DFT results

1. cubic sodium(111)/hexagonal Hf3Al3C5(0001) stack: r2SCAN+rVV10 work of separation 0.971 J/m², shortest distance across 2.92 Å, contact potential -0.575 eV
2. Fm-3m Rb2TeCl6(110) on I-42d CuAlS2(110): r2SCAN+rVV10 work of separation 0.36 J/m², shortest distance across 2.28 Å, interface dipole -1.26 eV
3. rhombohedral PdCoO2(01-12)/cubic gallium nitride (110) stack: r2SCAN+rVV10 (remark: this method failed a lab check: work of separation) work of separation 1.69 J/m²
4. orthorhombic zirconium monosilicide (010)/cubic germanium telluride (100) stack: r2SCAN+rVV10 (remark: this method failed a lab check: work of separation) work of separation 0.900 J/m²
5. hexagonal tungsten diselenide (0001)/trigonal GST(0001) stack: r2SCAN+rVV10 work of separation 0.29 J/m², shortest distance across 3.66 Å, interface dipole -0.01 eV
6. tetragonal diplatinum silicide (101)/hexagonal Yb3Si5(10-10) stack: r2SCAN+rVV10 work of separation 2.77 J/m², shortest distance across 2.32 Å
7. cubic bismuth germanate (100)/tetragonal CZTS(100) stack: r2SCAN+rVV10 work of separation 0.979 J/m², shortest distance across 1.70 Å, interface dipole 0.364 eV
8. cubic rhodium silicide (100)/tetragonal iridium oxide (110) stack: r2SCAN+rVV10 work of separation 2.57 J/m², shortest distance across 1.70 Å, contact potential -1.41 eV
9. R-3m KErS2(10-14) on Fm-3m Rb2Se(110): r2SCAN+rVV10 work of separation 0.386 J/m², shortest distance across 2.95 Å, interface dipole 1.01 eV
10. rhombohedral SrZrN2(10-14)/orthorhombic Y3TaO7(110) stack: r2SCAN+rVV10 work of separation 1.33 J/m², shortest distance across 2.23 Å
11. Fm-3m HfB12(111) on Pm-3m FeNi3(111): r2SCAN+rVV10 work of separation 5.40 J/m², shortest distance across 2.07 Å, contact potential 0.27 eV
12. dinickel silicide (100)–osmium(0001) interface: r2SCAN+rVV10 work of separation 4.37 J/m², work of adhesion (at most twice the metal's surface energy) 4.37 J/m², contact angle 79 degrees, spacing 1.92 Å
13. tetragonal tin monoxide (001)/orthorhombic Y3TaO7(010) stack: r2SCAN+rVV10 work of separation 0.555 J/m², shortest distance across 3.00 Å, interface dipole -0.0165 eV
14. hexagonal tungsten carbide (10-11)/orthorhombic dinickel silicide (100) stack: r2SCAN+rVV10 work of separation 4.56 J/m², shortest distance across 1.90 Å, contact potential -0.645 eV
15. tetragonal HgCdTe2(001) [zincblende (100)]/cubic ScAuSn(100) stack: r2SCAN+rVV10 work of separation 1.41 J/m², shortest distance across 2.79 Å
16. orthorhombic zirconium monogermanide (001)/hexagonal niobium nitride (10-11) stack: r2SCAN+rVV10 work of separation 3.20 J/m², shortest distance across 2.36 Å, contact potential 0.181 eV